Simulation summary

According to rMS-RPBEl, AgS6V3 in R-3, No. 148 (remark: doubtful: it includes the strain energy of another functional's geometry) has a ΔH_f of -0.6 eV per atom.